Simulation summary

Calculations on NiAl3 with Cu on 4 of 8 Ni sites and Bi on 2 of 24 Al sites with r2SCAN (remark: it fails the test of stability) yield a volume change vs. the unreacted elements of -2.12 %, a ΔfH of -0.155 eV/atom and a reaction energy for formation from competing phases of 0.11 eV/atom.